Simulation summary

CaCu5-type ThIr₅; DFT-r2SCAN; shear modulus G: 104 GPa; modulus of elasticity in tension: 276 GPa; Poisson's ratio: 0.33; density ρ: 18.7 g/cm³; bulk modulus: 264 GPa; Ranganathan–Ostoja-Starzewski anisotropy index: 0.34
Na₅P₃O₁₀ (space group No. 15); DFT-r2SCAN; shear modulus G: 24.2 GPa; modulus of elasticity in tension: 62.4 GPa; Poisson's ratio: 0.29; density ρ: 2.59 g/cm³; bulk modulus: 48.9 GPa; Ranganathan–Ostoja-Starzewski anisotropy index: 0.61; vs observed: Na5P3O10 (phase not stated): density = 2.52 g/cm³
ScMg₅Pt₆ (space group No. 65); DFT-r2SCAN; shear modulus G: 65.8 GPa; modulus of elasticity in tension: 171 GPa; Poisson's ratio: 0.30; density ρ: 11.7 g/cm³; bulk modulus: 139 GPa; Ranganathan–Ostoja-Starzewski anisotropy index: 0.54
Nb₃Mo₁₃ (space group No. 221); DFT-r2SCAN; shear modulus G: 115 GPa; modulus of elasticity in tension: 300 GPa; Poisson's ratio: 0.31; density ρ: 9.90 g/cm³; bulk modulus: 256 GPa; Ranganathan–Ostoja-Starzewski anisotropy index: 0.36
NaBaY(BO₃)₂ (space group No. 148); DFT-r2SCAN; shear modulus G: 23 GPa; modulus of elasticity in tension: 62 GPa
V₄Ru₅Zn (space group No. 123); DFT-r2SCAN; shear modulus G: 110 GPa; modulus of elasticity in tension: 286 GPa; Poisson's ratio: 0.30; density ρ: 9.61 g/cm³; bulk modulus: 244 GPa; Ranganathan–Ostoja-Starzewski anisotropy index: 0.03
CuC6O2NH4 (space group P21/c); r²SCAN+rVV10; shear modulus G: 7 GPa; modulus of elasticity in tension: 19 GPa
Lu₂Cu(SO₄)₂(TeO₃)₂ (space group No. 2); DFT-r2SCAN; shear modulus G: 27.2 GPa; modulus of elasticity in tension: 69.0 GPa; Poisson's ratio: 0.27; density ρ: 5.38 g/cm³; bulk modulus: 46.2 GPa; Ranganathan–Ostoja-Starzewski anisotropy index: 1.4
A-site-ordered perovskite NdCu₃Ru₄O₁₂; DFT-r2SCAN; shear modulus G: 91.5 GPa; modulus of elasticity in tension: 243 GPa; Poisson's ratio: 0.33; density ρ: 7.46 g/cm³; bulk modulus: 237 GPa; Ranganathan–Ostoja-Starzewski anisotropy index: 0.29
Sr2Rh2GeSi (space group P4mm); r²SCAN+rVV10; shear modulus G: 31.4 GPa; modulus of elasticity in tension: 74.4 GPa; Poisson's ratio: 0.19; density ρ: 5.45 g/cm³; bulk modulus: 27.1 GPa; Ranganathan–Ostoja-Starzewski anisotropy index: 3.3
Y₄Ir₄Ga (space group No. 12); DFT-r2SCAN; shear modulus G: 36.4 GPa; modulus of elasticity in tension: 99.4 GPa; Poisson's ratio: 0.37; density ρ: 10.5 g/cm³; bulk modulus: 123 GPa; Ranganathan–Ostoja-Starzewski anisotropy index: 0.52
Cu2MgSiTe4 (space group I-42m); DFT-r2SCAN; shear modulus G: 23 GPa; modulus of elasticity in tension: 60 GPa
C4H6FKN2O6S (space group P-1); r²SCAN+rVV10; shear modulus G: 8.9 GPa; modulus of elasticity in tension: 23.6 GPa; Poisson's ratio: 0.33; density ρ: 2.11 g/cm³; bulk modulus: 22.2 GPa; Ranganathan–Ostoja-Starzewski anisotropy index: 3.8
RuTa3S6 (space group P6322); DFT-r2SCAN; shear modulus G: 89.5 GPa; modulus of elasticity in tension: 215 GPa; Poisson's ratio: 0.20; density ρ: 8.10 g/cm³; bulk modulus: 120 GPa; Ranganathan–Ostoja-Starzewski anisotropy index: 0.04
Ba₂Ag₄Au₃In (space group No. 115); DFT-r2SCAN; shear modulus G: 12.2 GPa; modulus of elasticity in tension: 34.2 GPa; Poisson's ratio: 0.40; density ρ: 9.46 g/cm³; bulk modulus: 56.4 GPa; Ranganathan–Ostoja-Starzewski anisotropy index: 0.29
BiNiTe (space group P3m1); r²SCAN+rVV10; shear modulus G: 20.2 GPa; modulus of elasticity in tension: 53.6 GPa; Poisson's ratio: 0.33; density ρ: 9.28 g/cm³; bulk modulus: 49.1 GPa; Ranganathan–Ostoja-Starzewski anisotropy index: 1.8
W(PO₄)₂ (space group No. 164); r²SCAN+rVV10; shear modulus G: 67.3 GPa; modulus of elasticity in tension: 161 GPa; Poisson's ratio: 0.20; density ρ: 4.80 g/cm³; bulk modulus: 64.6 GPa; Ranganathan–Ostoja-Starzewski anisotropy index: 2.2
HfZr₂C₂ (space group No. 71); DFT-r2SCAN; shear modulus G: 114 GPa; modulus of elasticity in tension: 280 GPa; Poisson's ratio: 0.23; density ρ: 8.28 g/cm³; bulk modulus: 171 GPa; Ranganathan–Ostoja-Starzewski anisotropy index: 0.24
BaGaAsF (space group No. 129); DFT-r2SCAN; shear modulus G: 15.4 GPa; modulus of elasticity in tension: 41.5 GPa; Poisson's ratio: 0.35; density ρ: 5.56 g/cm³; bulk modulus: 44.7 GPa; Ranganathan–Ostoja-Starzewski anisotropy index: 1.5
LiCa₂CuN₂ (space group No. 136); DFT-r2SCAN; shear modulus G: 45.4 GPa; modulus of elasticity in tension: 115 GPa; Poisson's ratio: 0.27; density ρ: 3.25 g/cm³; bulk modulus: 81.7 GPa; Ranganathan–Ostoja-Starzewski anisotropy index: 0.59
Li₃NbO₄ (space group No. 31); DFT-r2SCAN; shear modulus G: 30.6 GPa; modulus of elasticity in tension: 79.0 GPa; Poisson's ratio: 0.29; density ρ: 3.31 g/cm³; bulk modulus: 59.9 GPa; Ranganathan–Ostoja-Starzewski anisotropy index: 1.0
SrAgSn (space group No. 187); DFT-r2SCAN; shear modulus G: 27.9 GPa; modulus of elasticity in tension: 69.1 GPa; Poisson's ratio: 0.24; density ρ: 6.28 g/cm³; bulk modulus: 39.2 GPa; Ranganathan–Ostoja-Starzewski anisotropy index: 0.92
ordered TiIn₀.₅Ga₀.₅ (space group No. 123); DFT-r2SCAN; shear modulus G: 68.4 GPa; modulus of elasticity in tension: 171 GPa; Poisson's ratio: 0.25; density ρ: 6.77 g/cm³; bulk modulus: 116 GPa; Ranganathan–Ostoja-Starzewski anisotropy index: 0.47
SrLaAuTe₃ (space group No. 63); r²SCAN+rVV10; shear modulus G: 11.6 GPa; modulus of elasticity in tension: 31.6 GPa; Poisson's ratio: 0.37; density ρ: 6.95 g/cm³; bulk modulus: 40.2 GPa; Ranganathan–Ostoja-Starzewski anisotropy index: 13
OsSn2 (space group Cmce); DFT-r2SCAN; shear modulus G: 54 GPa; modulus of elasticity in tension: 142 GPa
CaAg4F6 (space group P1); DFT-r2SCAN; shear modulus G: 9.1 GPa; modulus of elasticity in tension: 26.1 GPa; Poisson's ratio: 0.44; density ρ: 6.16 g/cm³; bulk modulus: 65.1 GPa; Ranganathan–Ostoja-Starzewski anisotropy index: 9.4
Ba₂CaFeO₆ (space group No. 225); r²SCAN+U; shear modulus G: 62.0 GPa; modulus of elasticity in tension: 158 GPa; Poisson's ratio: 0.28; density ρ: 5.55 g/cm³; bulk modulus: 118 GPa; Ranganathan–Ostoja-Starzewski anisotropy index: 0.15
Mn₂Pd₄GaSb (space group No. 166); DFT-r2SCAN; shear modulus G: 23.3 GPa; modulus of elasticity in tension: 66.0 GPa; Poisson's ratio: 0.42; density ρ: 9.63 g/cm³; bulk modulus: 136 GPa; Ranganathan–Ostoja-Starzewski anisotropy index: 25
Ba₄Al₃Si (space group No. 25); DFT-r2SCAN; shear modulus G: 15.2 GPa; modulus of elasticity in tension: 38.0 GPa; Poisson's ratio: 0.25; density ρ: 3.73 g/cm³; bulk modulus: 24.4 GPa; Ranganathan–Ostoja-Starzewski anisotropy index: 0.75
Ru2NbIn (space group Fm-3m); DFT-r2SCAN; shear modulus G: 111 GPa; modulus of elasticity in tension: 288 GPa; Poisson's ratio: 0.29; density ρ: 10.7 g/cm³; bulk modulus: 230 GPa; Ranganathan–Ostoja-Starzewski anisotropy index: 0.01
CeRuC₂ (space group No. 38); DFT-r2SCAN; shear modulus G: 56 GPa; modulus of elasticity in tension: 151 GPa
C₄H₇ON (space group No. 2); r²SCAN+rVV10; shear modulus G: 6.9 GPa; modulus of elasticity in tension: 17.6 GPa; Poisson's ratio: 0.28; density ρ: 1.40 g/cm³; bulk modulus: 12.3 GPa; Ranganathan–Ostoja-Starzewski anisotropy index: 5.5